r2SCAN+rVV10 gives monoclinic AlBaSbSe₄ (P2₁/m) a quadrupole coupling size (Al) of 4.97 MHz, a highest NQR line (Al) of 1.49 MHz, a field gradient Vzz (Sb) of -16.4 ×10²¹ V/m², a field gradient's asymmetry (Sb) of 0.48, a quadrupole coupling size (Sb) of 216 MHz and a highest NQR line (Sb) of 62.2 MHz. r2SCAN+U+rVV10 shifted to the HSE06 gap gives rhombohedral VMg₃Cl₈ (R3̄m) a refractive index at 589 nm (across c) of 1.76 and a refractive index at 589 nm (along c) of 1.73. r²SCAN predicts that ScMnGa2 (Cmcm) has a magnetisation of 0.55 T and a spin polarisation at Fermi level of -36 %. rVV10 gives an As atom occupying a S lattice site (site 4 of 5) in monoclinic ordered W₀.₇₅Mo₀.₂₅S₁.₂₅Te₀.₇₅ (Pm) (1 in every 10 substituted) a substitution energy of 2.0 eV.